formula; symmetry; theory; remark; result
hexagonal RbY2InS4; No. 187; optB88-vdW; -; unit-cell volume (8 atoms) 211.0 Å³
Fe2GaC; C2/m; DFT (PBEsol); "not the ground state; doubtful: it relaxed to a cell whose proportions differ from the given one's by over 8%"; cell volume V (8 atoms) 82.34 Å³
trigonal BaZn2MoN4; No. 152; DFT (r2SCAN); -; unit cell volume (Z = 3) 344.4 Å³
hexagonal Sn2InN; No. 194; MACE-MPA-0 (machine-learned potential); -; "unit-cell volume (Z = 2) 174.2 Å³; volume per atom 21.78 Å³"
tetragonal Ag2TeF6; No. 136; r2SCAN0; -; "cell volume V 308.5 Å³; number of formula units Z 2; volume per atom 17.14 Å³"
hexagonal Hf9Ir3AlSi; No. 194; DFT (r2SCAN); -; "unit cell volume (Z = 2) 531.2 Å³; volume per atom 18.97 Å³"
Cu3Au-type NbIr3; -; hybrid DFT (HSE06); -; "unit cell volume (4 atoms) 58.43 Å³; volume per atom 14.61 Å³"
hexagonal Ca3SbBO3; No. 194; DFT (r2SCAN); -; "unit-cell volume 291.5 Å³; number of atoms in the cell 16"
monoclinic KCdIrCl6; No. 5; DFT (PBEsol); -; unit cell volume (18 atoms) 496.1 Å³
monoclinic KTiSe2; No. 15; DFT (r2SCAN); -; unit cell volume (Z = 4) 494.9 Å³
tetragonal Y4PdZn; No. 123; OFR2; -; volume of the unit cell (6 atoms) 152.3 Å³
Mg3SnSe4; I-42m; PET-OMAD-S (machine-learned potential); -; "unit-cell volume 459.5 Å³; number of atoms in the cell 16"
V8CrMo3; C2/m; hybrid DFT (HSE06); -; unit cell volume (24 atoms) 322.8 Å³
orthorhombic BaYCuS3; No. 63; DFT (r2SCAN); -; "unit-cell volume 555.8 Å³; number of atoms in the cell 24"
hexagonal antimony selenide iodide; No. 186; DFT (LDA); -; "unit cell volume 183.0 Å³; number of formula units Z 2; volume per atom 30.50 Å³"
LiYCu4; F-43m; DFT (PBEsol); -; volume of the conventional unit cell (Z = 4) 348.7 Å³